Q: What does r2SCAN+U give for Mn3CrP6O24 [R3, #146]?
A: The net moment is 0.26 μB/atom.

Task: estimate the r2SCAN meta-GGA result for CuZr6O [P-1, #2].
Answer: net moment 0.00 μB/atom